Simulation summary

We ran r²SCAN on VClF2 (I41/amd) and found that its magnetic moment is 2.0 μB/formula unit.

We ran r²SCAN on Sr2IrO4 (P-62m) (remark: the magnetic order is undecided) and found that its magnetic moment is 0.33 μB/formula unit.

When IrCo5Pt2 (Amm2) is calculated with r²SCAN+rVV10 (remark: another spin order may be lower), the magnetic moment is 11.40 μB/formula unit.

When Zr2WRe3 (P63/mmc) is calculated with r²SCAN, the magnetic moment is 0.00 μB/formula unit.

We ran r²SCAN on AlC3Ti4 (#194) and found that its magnetic moment is 0.00 μB/formula unit.

When Ba2InO6Ru (#225) is calculated with TASK (remark: not the ground state), the magnetic moment is 3.0 μB/formula unit.

We ran r²SCAN on BBaO4Y (#62) and found that its magnetic moment is 0.00 μB/formula unit.

When La2Cr4SiGe3C2 (I4mm) is calculated with rev-vdW-DF2 (remark: another spin order may be lower), the magnetic moment is 4.55 μB/formula unit.

When V4ZnSi3 (C2/m) is calculated with r²SCAN, the magnetic moment is 0.00 μB/formula unit.

When 3R-NbSe2 (R3m) is calculated with r²SCAN+D4 (remark: the magnetic order is undecided), the magnetic moment is 0.9 μB/formula unit.

When As2Be2KNi4 (#123) is calculated with GGA-PBEsol, the magnetic moment is 0.00 μB/formula unit.

When Tl2MnSnBr6 (R-3) is calculated with MS0 (remark: another spin order may be lower), the magnetic moment is 5.0 μB/formula unit.

We ran HSE06+D3 on Mo2S3Se (#156) and found that its magnetic moment is 0.00 μB/formula unit.

We ran LDA on wolframite-type ferrous molybdate (remark: other calculations of this phase find no net moment) and found that its magnetic moment is 4.00 μB/formula unit.

We ran GGA-PBE on manganese fluorotitanate (MnTiF6) (#148) and found that its magnetic moment is 0.00 μB/formula unit.

When Ag3CaGa2 (#65) is calculated with r²SCAN, the magnetic moment is 0.00 μB/formula unit.

We ran r²SCAN on CoFe2Pt (#160) (remark: another spin order may be lower) and found that its magnetic moment is 8.04 μB/formula unit.

We ran r²SCAN+U on CoGa3Li3O8 (#166) and found that its magnetic moment is 0.00 μB/formula unit.

We ran r²SCAN on W3N5 (P4/nmm) and found that its magnetic moment is 0.00 μB/formula unit.

When Al3MnNi2Y3 (#189) is calculated with MS-B86bl (remark: another spin order may be lower), the magnetic moment is 3.34 μB/formula unit.

We ran r²SCAN+rVV10 on NpRb2S6Y2 (#12) and found that its magnetic moment is 0.00 μB/formula unit.

We ran AM05 on Ag2CoSn (#225) (remark: another spin order may be lower) and found that its magnetic moment is 1.32 μB/formula unit.

When AlCo8Zr3 (#160) is calculated with r²SCAN, the magnetic moment is 9.08 μB/formula unit.

When Fr2O2Pb (#2) is calculated with r²SCAN, the magnetic moment is 0.00 μB/formula unit.